Calculated properties

When CuRh (#166) is calculated with r²SCAN, the volume of the unit cell (hexagonal axes) is 76.83 Å³, the number of formula units Z is 3 and the volume per atom is 12.80 Å³.
When BaCaF2Cl2 (R-3m) is calculated with GGA-PBE, the volume of the unit cell (hexagonal axes) is 447.2 Å³ and the number of formula units Z is 3.
When PbCu4Pt3 (#2) is calculated with r²SCAN, the cell volume V (8 atoms) is 116.5 Å³.
When AlIn4P5 (#160) is calculated with GGA-PBEsol, the volume of the conventional unit cell (hexagonal axes, 30 atoms) is 740.8 Å³ and the volume per atom is 24.69 Å³.